We ran PET-OMat-S+D3(BJ) (machine-learned potential) on a two-dimensional structure of AlInS3 (space group Cmc21) (1-layer-thick film) and found that its cleavage energy is 0.30 J/m^2.